Simulation summary

PBEsol+DMFT gives the (11-20) surface of Co₃Cu₂Ni (P-6m2) (3.7 Å thin film) a Sommerfeld constant of 207.06 mJ/(mol K²).